Computed values

## tetragonal B2CS [I-42d, no. 122], Be replacing B
the study of a defect (r2SCAN, against HSE06's band edges) results
mid-gap defect formation energy in the most favourable chemical-potential limit: 1.91 eV

## BaFe4As4 [P4/mmm], no spin
r2SCAN results
enthalpy of formation: -0.1 eV/atom